| formula | symmetry | system | theory | remark | result |
|---|---|---|---|---|---|
| orthorhombic Ca<sub>2</sub>LaTaN<sub>4</sub> | Pmn2<sub>1</sub>, #31 | - | hybrid DFT (HSE06) | - | unit-cell parameter a 7.672 Å; b lattice parameter 6.740 Å; lattice constant c 5.438 Å |
| cubic RhPtP | F-43m, #216 | - | DFT (r2SCAN) | - | interband contribution to ε<sub>2</sub> at 0.5 eV 12; interband contribution to ε<sub>2</sub> at 0.75 eV 21; interband contribution to ε<sub>2</sub> at 1 eV 28; interband contribution to ε<sub>2</sub> at 1.25 eV 26; interband contribution to ε<sub>2</sub> at 1.5 eV 24; interband contribution to ε<sub>2</sub> at 2 eV 19 |
| orthorhombic MgPd<sub>3</sub>O<sub>6</sub> | Cmmm, #65 | - | DFT (r2SCAN) | - | first-neighbor distance r(Pd–O) 1.95 Å; first-neighbor distance r(Mg–O) 2.15 Å |
| TaRu (101) on top of CdZnTe<sub>2</sub> (112) [zincblende (110)] | - | - | r²SCAN+rVV10 | this method failed a lab check: work of separation | work of separation per unit area 1.70 J/m2 |
| SrZnAsF | P4/nmm | - | DFT (r2SCAN) | - | rms vibrational amplitude of fluorine in the c direction at 298 K 0.107 Å; 298 K rms displacement ⟨u_⊥c²⟩^(1/2) of fluorine atoms 0.100 Å |
| orthorhombic V<sub>2</sub>Cr<sub>3</sub>Si<sub>3</sub> | Ibam, #72 | - | DFT (r2SCAN) | - | mean Bader charge on vanadium atoms 0.82 e; mean Bader charge on chromium atoms 0.47 e; mean Bader charge on silicon atoms -1.02 e |
| V5Ru3 | Cmmm | - | DFT (r2SCAN) | - | magnetisation μ<sub>0M</sub> 0.045 T; spin polarization at the Fermi level 42 % |
| trigonal NbWMoS<sub>6</sub> | P3m1, #156 | neutral Nb-on-Mo antisite, 36-atom supercell | r²SCAN+D3(BJ) | - | average outward displacement of the defect's nearest neighbors 0.028 Å; maximum host-atom displacement 0.038 Å |
| CrN | I4/mmm | +1% biaxial strain in the (110) plane | PBEsol+DMFT | - | largest screened d-shell local moment in the paramagnetic phase 2.782 Bohr magnetons; maximum equal-time d-shell moment 3.002 Bohr magnetons |
| Heusler Ni<sub>2</sub>NbGa (111) surface | Fm-3m, #225 | terminated by Ni over Nb | DFT (r2SCAN) | - | vacuum work function 4.70 eV |
| orthorhombic BeZnCd<sub>2</sub>SeTe<sub>3</sub> | Amm2, #38 | - | HISS+SOC | - | polycrystalline P-wave velocity 3.859 km s⁻¹; polycrystalline shear wave velocity 2.046 km s⁻¹; θ<sub>D</sub> from elastic constants 223.6 K |
| orthorhombic DyRuB<sub>2</sub> | Pnma, #62 | - | DFT (r2SCAN) | - | average volume per atom 12.3 Å³/atom |
| tetragonal RbMnS<sub>2</sub> | I-4m2, #119 | cell parameters taken from RbMnSe<sub>2</sub> | DFT-LDA | - | average DOS within approximately ±0.2 eV of the Fermi level 0.679 states/eV per atom; ⟨v<sub>F</sub>⟩ 2.479 10⁵ m/s; spin polarisation of the electronic states near the Fermi level 40.27 %; highest spin moment of any atom 3.297 Bohr magnetons; spin-orbit-induced magnetic anisotropy energy (positive for an easy axis) 0.071 meV atom⁻¹; magnetocrystalline anisotropy energy density (positive for an easy axis) 0.447 MJ/m³ |
| BaSrZnP2 | Cmc2_1, no. 36 | - | r²SCAN+rVV10 | - | electron effective mass m<sub>n</sub>* (density of states) 0.49 m₀; N<sub>c</sub> at 300 K 8.7e+18 cm^-3; energy of the next conduction band above the lowest one 0.86 eV; effective mass of holes 0.49 m₀; density-of-states mass m<sub>d</sub>* for holes 0.57 m₀; effective density of states in the valence band at 300 K 1.1e+19 cm^-3 |
| trigonal LiInP | P-3m1, #164 | - | hybrid DFT (HSE06) | - | average volume per atom 20.8 Å³/atom |
| tetragonal Al<sub>2</sub>PAs | P-4m2, #115 | +2.4% strain applied along the [001] axis | DFT (PBEsol) | - | strain energy 3.078 meV atom⁻¹; uniaxial stress (+ tensile, − compressive) 1.961 GPa |
| 2H-AgFeO<sub>2</sub> | P6<sub>3</sub>/mmc, #194 | - | r²SCAN+U | - | one-dimensional rms displacement of Ag atoms at 0 K 0.041 Å; one-dimensional rms displacement of Fe atoms at 0 K 0.040 Å; one-dimensional rms displacement of O atoms at 0 K 0.053 Å |
| tetragonal Cu<sub>2</sub>MgSnSe<sub>4</sub> | P-42m, #111 | - | HSE06 with spin–orbit coupling | - | effective density of states in the valence band at 300 K 2.5e+19 cm^-3 |
| monoclinic TiVO<sub>4</sub> (010) surface | Cm, #8 | terminated by TiVO<sub>4</sub> over TiVO<sub>4</sub>, from the bulk band edges | hybrid DFT (HSE06) | - | surface ionization energy 6.95 eV |
| phi-AgIn<sub>2</sub> | I4/mcm, #140 | +0.5% strain applied along the [110] axis | DFT (r2SCAN) | - | theoretical density 8.323 g cm⁻³; average nearest-neighbor distance 2.930 Å; min. In–1NN distance 2.955 Å; distance from In to its farthest first-shell neighbor 3.685 Å |
| Cu2GeTe2S | Cmc21 | - | DFT (r2SCAN) | - | κ-weighted median phonon MFP (r2SCAN, BTE, 300 K) 63.1 nm; four-phonon contribution to the total scattering rate of heat-carrying phonons at 300 K (BTE, r2SCAN) 10.6 % |
| InBiTeSe | R3m | 1 + 1 superlattice | r²SCAN+D3(BJ) | - | average volume per atom 30.1 Å³/atom |
| monoclinic Sc<sub>5</sub>BiTe<sub>4</sub> | C2/m, #12 | Se substitutional on Te (site 1 of 2), site fraction 1/12 | HSEsol | - | average DOS within approximately ±0.4 eV of the Fermi level 0.443 states/eV per atom |
| KZnBr3·2H2O | P21/c | - | DFT (r2SCAN) | - | electronic part of the relative permittivity (ε<sub>el</sub>) 2.71; ionic dielectric constant ε<sub>ion</sub> 3.98; index of refraction (n) 1.65; n<sub>max</sub> − n<sub>min</sub> 0.053; below-bandgap Fresnel reflectance 0.059; electronic polarisability 17.7 Å³ per formula unit |